DFT results

GGA-PBEsol predicts that Cu₂AuCl₃ [P3̄m1, trigonal] has a cell volume V of 101.9 Å³ and a number of formula units Z of 1.
MS2 predicts that NaCaSeCl [R3m, rhombohedral] has a cell volume V (hexagonal axes) of 305.0 Å³, a number of atoms in the cell of 12 and a volume per atom of 25.42 Å³.